Computed values

Crystal	Space group	Method	Result
CuYSrSi₃	Fmmm	r²SCAN	unscreened plasma energy of free electrons 3.24 eV; least unscreened plasma energy over polarisations 2.44 eV; lowest plasmon 14.32 eV; sunlight absorbed by an opaque piece 55 %; daylight through a 10 nm film 28 %; width of hyperbolic range 0.00 eV
Ga₄WTi₅	P4/mmm	r²SCAN	unscreened plasma energy of free electrons 2.45 eV; least unscreened plasma energy over polarisations 1.35 eV; lowest plasmon 18.17 eV; sunlight absorbed by an opaque piece 44 %; daylight through a 10 nm film 20 %; width of hyperbolic range 0.00 eV
Zn₄PtNi₃	Pmmm	r²SCAN	unscreened plasma energy of free electrons 6.25 eV; least unscreened plasma energy over polarisations 5.36 eV; lowest plasmon 12.47 eV; plasmonic quality −ε1/ε2 at 633 nm 0.42; sunlight absorbed by an opaque piece 36 %; daylight through a 10 nm film 31 %
NiRhAl2	P4/mmm	r²SCAN	unscreened plasma energy of free electrons 6.07 eV; least unscreened plasma energy over polarisations 4.71 eV; lowest plasmon 20.07 eV; plasmonic quality −ε1/ε2 at 633 nm 0.33; sunlight absorbed by an opaque piece 40 %; daylight through a 10 nm film 45 %
InSm₂Ge₂	P4/mbm	r²SCAN	unscreened plasma energy of free electrons 3.47 eV; least unscreened plasma energy over polarisations 3.18 eV; lowest plasmon 14.33 eV; sunlight absorbed by an opaque piece 45 %; daylight through a 10 nm film 20 %; width of hyperbolic range 0.00 eV
GaZn₃Mg₄Sr₂	P-4m2	r²SCAN	unscreened plasma energy of free electrons 4.90 eV; least unscreened plasma energy over polarisations 3.33 eV; lowest plasmon 10.65 eV; plasmonic quality −ε1/ε2 at 633 nm 1.5; sunlight absorbed by an opaque piece 26 %; daylight through a 10 nm film 41 %
Ag2IrO5	C2/c	r²SCAN	unscreened plasma energy of free electrons 2.56 eV; least unscreened plasma energy over polarisations 1.02 eV; plasmonic quality −ε1/ε2 at 633 nm 0.68; sunlight absorbed by an opaque piece 42 %; daylight through a 10 nm film 51 %; width of hyperbolic range 0.00 eV
Ru₂HfSc	P4/mmm	r²SCAN	unscreened plasma energy of free electrons 6.28 eV; least unscreened plasma energy over polarisations 6.14 eV; lowest plasmon 12.28 eV; sunlight absorbed by an opaque piece 45 %; daylight through a 10 nm film 25 %; width of hyperbolic range 0.00 eV